First-principles data

According to r²SCAN+U, Bi2FeInO6 (R3) has a calculated non-polar reference's band gap of 2.45 eV.